DFT results

## 1T-palladium diselenide
r²SCAN results
mass per unit volume: 7.13 g cm⁻³
energy relative to competing phases: 17 meV atom⁻¹
cohesive energy (E_coh): 3.36 eV atom⁻¹
D(EF): 0.39 per eV per atom
expt.: PdSe2 (distorted pyrite-type orthorhombic, Pbca): density 6.77 g/cm³

## α-MoB2 (P6/mmm), Al substituting for B, 1 in 16
SCAN results
N(E) within ~0.4 eV of EF: 0.460 states/eV per atom

## ordered W0.75Mo0.25O3 (Pmmm)
PBEsol results
remark: without LO-TO splitting
highest Γ-point phonon frequency: 1016 cm^-1

## monoclinic LaTaO4 (P21/c), Ta on La's site
HSE06 results
remark: further charges may be stable
E(+2/+1) - E_VBM: 4.44 eV
E_CBM - E(+2/+1): 0.58 eV

## Ca3Ge2As4 (P2_1/c), conduction electrons
r2SCAN with spin–orbit coupling results
remark: The undoped crystal's own electrons and holes change the coefficient by 10 μV/K or more up to 10¹⁸ per cm³ at 900 K, and the second set's often at heavier doping and lower temperature too. Those values hang on the gap, and on giving electrons and holes the same relaxation time. r2SCAN usually makes a gap too narrow. In the DFT code and without spin-orbit coupling, HSE06 gives these bands a gap of 1.22 eV
peak thermoelectric power factor per relaxation time at 300 K: 12 ×10¹⁰ W/(m K² s)
peak thermoelectric power factor per relaxation time at 600 K: 27 ×10¹⁰ W/(m K² s)
peak thermoelectric power factor per relaxation time at 900 K: 39 ×10¹⁰ W/(m K² s)

## ZnMn2Se4 (Fd-3m), (110) surface, ending in half a plane of Se over ZnMnSe2
r²SCAN results
work function φ: 5.54 eV

## spinel Y2MgS4 (Fd-3m)
r²SCAN results
1D u_rms(Y) at 298 K: 0.095 Å
1D u_rms(Mg) at 298 K: 0.103 Å
1D u_rms(S) at 298 K: 0.096 Å

## Ca2Al2Hf2O9 (calcium aluminum hafnium oxide) (Pbcn), Si_{Al}, in the growth regime where the defect forms most readily
r2SCAN with HSE06 band edges results
charge-state +1 formation energy (EF at the VB maximum): -4.17 eV
charge-state -1 formation energy (EF at the VB maximum): 8.23 eV

## AlInCu2Se2S2 (C2)
r²SCAN results
energy separation between the two highest valence bands: 0.00 eV

## Li3Ni2F7 (Cmc21)
r2SCAN+U results
Néel temperature: 35 K
mean-field critical temperature: 64 K
Curie-Weiss temperature θCW: -64 K
spin-wave bandwidth: 17 meV
spin-wave velocity along the fastest direction: 6.0 km s⁻¹

## tetragonal Ba2Nb5O9 (001)/B3 BeTe (100) junction, coincidence cell 2
r2SCAN+rVV10 results
shortest interatomic distance across the interface: 1.51 Å
potential step due to the interface dipole: -1.95 eV

## calcium selenogallate (CaGa2Se4) (I422), Gd_{Ca}
HSE06 results
remark: 4f levels left out
E(+1/0) - E_VBM: 2.60 eV
E_CBM - E(+1/0): 0.02 eV

## InMg2SbN4 (Pmn2_1), In_{Sb}, assuming phase equilibrium with the bulk decomposition products
r2SCAN with HSE06 band edges results
charge-state +1 formation energy (EF at the VB maximum): 2.67 eV
charge-state -1 formation energy (EF at the VB maximum): 4.39 eV
charge-state -2 formation energy (EF at the VB maximum): 6.01 eV

## InSbS4 (P2/m), uniaxial strain ε = -1% along [010]
rVV10 results
lowest zone-center optical phonon frequency (negative if imaginary): 64.24 cm^-1

## LaPd on amorphous HfO2
r2SCAN with HSE06 band edges results
remark: a learned potential made the glass; doubtful
barrier height ΦBp: 4.46 eV

## Al3GaP2As2 (C2)
GFN1-xTB (tight binding) results
ΔE vs. Amm2 order: 0.270 meV atom⁻¹